InNaCl₂F₂ in P2/c, #13 | DFT (r2SCAN) | m_e*: 0.57 m_e
MgSr₂AsPO₈ in R3m, #160 | DFT (r2SCAN) | m_e*: 0.44 m_e
Sr2ZrWO6 in P-1 | r2SCAN+U | m_e*: 0.69 m_e
Rh₃CrNa₄S₈ in R-3m, #166 | DFT (r2SCAN) | m_e*: 0.51 m_e
PtSn₃S₇Te in R3m, #160, +3% uniaxial strain along [0001], other dimensions held | SCAN | m_e*: 0.58 m_e
Hg₅Cd₃S₆Se₂ in P3m1, #156 | hybrid DFT (HSE06) | m_e*: 0.07 m_e
TiNBr in R-3m, #166, +0.75% biaxial strain in the (0001) plane | rev-vdW-DF2 | m_e*: 1.38 m_e
GaCdRbBr₆ in P312, #149 | DFT-PBEsol | m_e*: 0.55 m_e
Rb2VIBr5 in Imm2 | r2SCAN+U+rVV10 | m_e*: 1.70 m_e
PaCrF₆ in I4/mmm, #139 | r2SCAN+U | m_e*: 4.60 m_e
YCuS2 in P2/m | WC | m_e*: 0.41 m_e
SnCu₃Fr₂F₁₂ in R-3m, #166 | DFT (r2SCAN) | m_e*: 3.70 m_e
Nd₄Na₅Ge₄O₁₆F in I-4, #82 | DFT (r2SCAN) | m_e*: 0.48 m_e
PdNi₂F₆ in P-31m, #162 | r2SCAN+U | m_e*: 3.30 m_e
InSbO₃ in R3m, #160 | AM05 | m_e*: 0.42 m_e
TaCuAg₂Te₄ in P-42m, #111 | r2SCAN+D3(BJ)-ATM | m_e*: 1.01 m_e